Computed values

- YIrSi (P4/nmm, No. 129): DFT (r2SCAN) formation energy relative to the convex hull 68 meV per atom, cohesion energy 6.38 eV/atom, DOS(E_F) 0.38 per eV per atom, γ_bare 2.67 mJ/(mol K²), density 9.04 g/cm^3, ΔE_f with SOC -1.061 eV/atom
- Mg5Rh2Pt (Pbam, No. 55): DFT (r2SCAN) formation energy relative to the convex hull 39 meV per atom, cohesion energy 3.66 eV/atom, DOS(E_F) 0.43 per eV per atom, γ_bare 8.08 mJ/(mol K²), density 6.69 g/cm^3, ΔE_f with SOC -0.513 eV/atom
- Ta2WCo9 (P4/mmm): DFT (r2SCAN) formation energy relative to the convex hull 59 meV per atom, cohesion energy 5.55 eV/atom, DOS(E_F) 0.47 per eV per atom, γ_bare 13.3 mJ/(mol K²), density 12.77 g/cm^3, ΔE_f with SOC -0.013 eV/atom
- CoCu2 (P2/m, No. 10), (001) face, slab thickness = 12.3 Å: PBEsol+DMFT electronic specific heat coefficient C_el/T 40.47 mJ/(mol K²)
- technetium(III) bromide (TcBr3) (Pmmn, No. 59): r²SCAN+rVV10 vibrational entropy at 50 K 27.2 J/(mol K), vibrational entropy at 100 K 64.8 J/(mol K), vibrational entropy at 200 K 120.8 J/(mol K), vibrational entropy at 298 K 158.0 J/(mol K), vibrational entropy at 600 K 226.0 J/(mol K), vibrational entropy at 1000 K 276.4 J/(mol K)
- RbLiCuSe2 (I-4m2): PBEsol+DMFT electronic specific heat coefficient C_el/T 7.020 mJ/(mol K²)
- TiV2WSi2 (Pm, No. 6): PBEsol+DMFT electronic specific heat coefficient C_el/T 12.564 mJ/(mol K²)
- LiSrCoF6 (P2_1/c, No. 14): r²SCAN+U vibrational entropy at 50 K 18.0 J/(mol K), vibrational entropy at 100 K 62.1 J/(mol K), vibrational entropy at 200 K 152.1 J/(mol K), vibrational entropy at 298 K 223.2 J/(mol K), vibrational entropy at 600 K 367.2 J/(mol K), vibrational entropy at 1000 K 478.8 J/(mol K)
- Hf2TaAl (P4/mmm, No. 123): DFT (r2SCAN) formation energy relative to the convex hull 85 meV per atom, cohesion energy 6.25 eV/atom, DOS(E_F) 0.90 per eV per atom, γ_bare 8.48 mJ/(mol K²), density 12.05 g/cm^3, ΔE_f with SOC -0.179 eV/atom
- BaSr5Au6 (Cmmm): DFT (r2SCAN) formation energy relative to the convex hull 58 meV per atom, cohesion energy 3.39 eV/atom, DOS(E_F) 0.66 per eV per atom, γ_bare 18.6 mJ/(mol K²), density 8.60 g/cm^3, ΔE_f with SOC -0.750 eV/atom
- V2Fe3Ge2 (R3m, No. 160): DFT (r2SCAN) vibrational entropy at 50 K 4.9 J/(mol K), vibrational entropy at 100 K 32.9 J/(mol K), vibrational entropy at 200 K 105.7 J/(mol K), vibrational entropy at 298 K 163.8 J/(mol K), vibrational entropy at 600 K 278.6 J/(mol K), vibrational entropy at 1000 K 366.1 J/(mol K)
- SrOs2O8 (C2/m): r²SCAN+rVV10 formation energy relative to the convex hull 89 meV per atom, cohesion energy 5.25 eV/atom, DOS(E_F) 0.47 per eV per atom, γ_bare 12.1 mJ/(mol K²), density 5.61 g/cm^3, ΔE_f with SOC -1.440 eV/atom